{"compound": "La₈ZnIn₃", "space_group": "Cmc2₁", "method": "r²SCAN", "ΔE_hull [meV per atom]": 0.0, "energy of cohesion [eV atom⁻¹]": 3.78, "density of states at the Fermi level [per eV per atom]": 1.11, "unenhanced Sommerfeld coefficient γ [mJ/(mol K²)]": 31.4, "crystallographic density Dx [g/cc]": 6.56}